Computed values

| Crystal | Symmetry | Functional | Linear specific heat coefficient γ [mJ/(mol K²)] | experimental value |
|---|---|---|---|---|
| TiN | #187 | PBEsol+DMFT | 8.732 | TiN (Fm-3m): Sommerfeld coefficient 2.5 mJ/(mol K²) (low-temperature specific heat) |